Computed values

ZnAl2TeSe3 (space group P1), holes
functional: HSE06 + spin-orbit coupling
Seebeck coefficient at 300 K (doping 1e+18 per cm³): 536 μV/K
Seebeck coefficient at 300 K (doping 1e+19 per cm³): 345 μV/K
Seebeck coefficient at 300 K (doping 1e+20 per cm³): 189 μV/K
Seebeck coefficient at 300 K (doping 1e+21 per cm³): 64 μV/K